compound, symmetry, method, result
Li2AuGa, F-43m, PBEsol+D3(BJ), conventional cell volume 223.1 Å³; number of formula units Z 4
FeCoTi4O8, "F-43m, #216", PET-OMat-S (machine-learned potential), conventional cell volume 628.5 Å³; number of formula units Z 4
ReFe2Si, Fm-3m, PBEsol, conventional cell volume 186.4 Å³; number of formula units Z 4
NH4Mo5S10·2NH3, "Pm, #6", r2SCAN+rVV10, conventional cell volume (28 atoms) 408.5 Å³
Cd3BeTe4, I-42m, r2SCAN+rVV10, conventional cell volume 496.6 Å³; number of formula units Z 2
CdCuCl4, "I-4, #82", PBEsol, conventional cell volume (Z = 2) 324.2 Å³; volume per atom 27.02 Å³
LaPdAu3, "P2_1/m, #11", r2SCAN, conventional cell volume 207.8 Å³; number of formula units Z 2
AgZnTaO4, "I-4, #82", CHGNet 0.3.0 (machine-learned potential), conventional cell volume 240.7 Å³; number of atoms in the cell 14
KNbO3, "R-3, #148", HSE06, "conventional cell volume (hexagonal axes, 30 atoms) 456.9 Å³"
CsInMoS4, "F-43m, #216", r2SCAN, conventional cell volume (Z = 4) 1533 Å³
In4Se5S, Cm, HSE06+D3(BJ), conventional cell volume 483.5 Å³; number of formula units Z 2
RhCu12Ga3, P4/mmm, r2SCAN, conventional cell volume 193.8 Å³; number of formula units Z 1; volume per atom 12.11 Å³